Calculated properties

rhombohedral BaTiO3 (R3m); r2SCAN meta-GGA; sum of the elastic compliance constants s$_{11}$ and s$_{12}$ at 0 K: 3.14 1/TPa; elastic compliance constant s$_{13}$ at T = 0 K: -0.42 1/TPa; elastic compliance constant s$_{33}$ at T = 0 K: 4.32 1/TPa
beta-TeO$_3$; r2SCAN meta-GGA; sum of the elastic compliance constants s$_{11}$ and s$_{12}$ at 0 K: 6.71 1/TPa; elastic compliance constant s$_{13}$ at T = 0 K: -2.03 1/TPa; elastic compliance constant s$_{33}$ at T = 0 K: 4.65 1/TPa